{"compound": "C5H8N4O6", "space_group": "P-1", "method": "r2SCAN+rVV10", "electron density of states mass [m_e]": 3.6, "effective density of conduction states at 300 K [per cm³]": 1.7e+20, "distance to the next conduction band [eV]": 0.12, "hole mass [m_e]": 6.0, "hole density of states mass [m_e]": 5.2, "effective density of valence states at 300 K [per cm³]": 3e+20}
{"compound": "BaNi(SeO3)2", "space_group": "Pnma", "method": "r2SCAN+U", "electron density of states mass [m_e]": 8.1, "effective density of conduction states at 300 K [per cm³]": 5.8e+20, "distance to the next conduction band of its spin [eV]": 0.00, "hole mass [m_e]": 3.6, "hole density of states mass [m_e]": 4.4, "effective density of valence states at 300 K [per cm³]": 2.3e+20}
{"compound": "strontium indium niobium oxide (SrInNbO5)", "space_group": "C2/c", "method": "r²SCAN", "electron density of states mass [m_e]": 0.61, "effective density of conduction states at 300 K [per cm³]": 1.2e+19, "distance to the next conduction band [eV]": 0.26, "hole mass [m_e]": 3.0, "hole density of states mass [m_e]": 5.1, "effective density of valence states at 300 K [per cm³]": 2.9e+20}
{"compound": "OsCl2F3", "space_group": "P-1", "method": "r2SCAN+rVV10", "electron density of states mass [m_e]": 21, "effective density of conduction states at 300 K [per cm³]": 2.4e+21, "distance to the next conduction band of its spin [eV]": 0.02, "hole mass [m_e]": 10, "hole density of states mass [m_e]": 13, "effective density of valence states at 300 K [per cm³]": 1.2e+21}
{"compound": "lithium lead vanadium chloride (Li2PbVCl6)", "space_group": "R3", "method": "r2SCAN+U", "electron density of states mass [m_e]": 3.9, "effective density of conduction states at 300 K [per cm³]": 1.9e+20, "distance to the next conduction band of its spin [eV]": 0.08, "hole mass [m_e]": 34, "hole density of states mass [m_e]": 22, "effective density of valence states at 300 K [per cm³]": 2.5e+21}
{"compound": "cesium rubidium ruthenium oxide (Cs2Rb2RuO4)", "space_group": "C2/m", "method": "r²SCAN", "electron density of states mass [m_e]": 7.8, "effective density of conduction states at 300 K [per cm³]": 5.4e+20, "distance to the next conduction band of its spin [eV]": 0.67, "hole mass [m_e]": 20, "hole density of states mass [m_e]": 12, "effective density of valence states at 300 K [per cm³]": 1.1e+21}
{"compound": "silver vanadium sulfide (Ag3VS4)", "space_group": "Pmn2_1", "method": "r²SCAN", "electron density of states mass [m_e]": 6.4, "effective density of conduction states at 300 K [per cm³]": 4.1e+20, "distance to the next conduction band [eV]": 0.00, "hole mass [m_e]": 0.87, "hole density of states mass [m_e]": 0.91, "effective density of valence states at 300 K [per cm³]": 2.2e+19}
{"compound": "magnesium zinc vanadium oxide (Mg30ZnVO32)", "space_group": "P4/mmm", "method": "r2SCAN+U", "electron density of states mass [m_e]": 0.26, "effective density of conduction states at 300 K [per cm³]": 3.4e+18, "distance to the next conduction band of its spin [eV]": 1.62, "distance to the conduction bottom of the other spin [eV]": 0.04, "hole density of states mass [m_e]": 26, "effective density of valence states at 300 K [per cm³]": 3.3e+21}